Simulation summary

compound, space group, functional, result
LaBiO4, C2/c, hybrid DFT (HSE06), cell volume (Z = 4) 353.0 Å³; volume per atom 14.71 Å³
Bi₂SSe₂, C2/m, rVV10, cell volume (Z = 2) 288.5 Å³
CoPd₂PtSe₆ (cobalt palladium platinum selenide), R-3, hybrid DFT (HSE06), cell volume (hexagonal axes) 581.9 Å³; number of formula units Z 3
ScAlNb₂O₈ (scandium aluminum niobium oxide), Cm, DFT (PBE), unit cell volume 313.0 Å³; number of formula units Z 2
Li (elemental lithium), Fm-3m, MACE-MPA-0 (machine-learned potential), cell volume 79.98 Å³; number of atoms in the cell 4
AgAsF₄, P4/mmm, DFT (PBEsol), unit cell volume (6 atoms) 77.55 Å³
CdHgSeTe, Pmm2, Stillinger-Weber (force field), conventional cell volume 123.1 Å³; number of formula units Z 1
BiSbTe₃, P3m1, r2SCAN+D3(BJ), conventional cell volume (Z = 3) 506.8 Å³